First-principles data

Ni3Co3Fe2 in P-4m2, no. 115 by SevenNet-l3i5 (machine-learned potential) => unit-cell volume 88.06 Å³, number of formula units Z 1
NiPdFe2Mn2 in Amm2, no. 38 by MACE-MPA-0 (machine-learned potential) => cell volume (Z = 2) 152.1 Å³
CdCu2O3 in Pmmn, no. 59 by r2SCAN+U => cell volume V (12 atoms) 140.5 Å³
diamond cubic elemental silicon by r2SCAN => volume of the unit cell 161.0 Å³, number of atoms in the cell 8, volume per atom 20.12 Å³